Formula & Symmetry & Theory & Highest polar LO phonon frequency [cm⁻¹] \\
\hline
monoclinic BiCoO(PO$_{4}$) & #14 & r2SCAN+U and HSE06 & 1117 \\
rhombohedral SnTa$_{3}$(PO$_{4}$)$_{6}$ & #146 & PBEsol+U & 1221 \\
Cu2HfSe3 & C2/m & DFT-r2SCAN & 249 \\
tetragonal thorium silicate (ThSiO$_{4}$) & #141 & DFT-r2SCAN & 1038 \\
monoclinic sodium zinc orthosilicate (Na$_{2}$ZnSiO$_{4}$) & #7 & DFT-r2SCAN & 988 \\
triclinic C$_{18}$H$_{20}$CuN$_{4}$O$_{6}$ & #2 & r2SCAN+rVV10 and HSE06 & 3211 \\
tetragonal TiSn$_{2}$O$_{6}$ & #136 & DFT-r2SCAN & 762 \\
monoclinic Pb$_{3}$TiO$_{5}$ & #4 & DFT-r2SCAN & 777 \\
VO(PO4) & C2/m & r2SCAN and r2SCAN+rVV10 & 1191 \\
monoclinic Zn$_{3}$SeS$_{2}$ & #9 & DFT-r2SCAN & 337 \\
orthorhombic BaMgTe$_{2}$ & #62 & r2SCAN and r2SCAN+rVV10 & 290 \\
orthorhombic CaV$_{2}$O$_{4}$ & #20 & r2SCAN+U and HSE06 & 724 \\
YBiCu2O2Se2 & #99 & DFT-r2SCAN & 533 \\
MnAl2TiO6 & R3 & r2SCAN+U and HSE06 & 806 \\
C5H4MgN2O5 & P21 & r2SCAN and r2SCAN+rVV10 & 3543 \\
orthorhombic K$_{2}$P$_{3}$ & #70 & r2SCAN and r2SCAN+rVV10 & 517 \\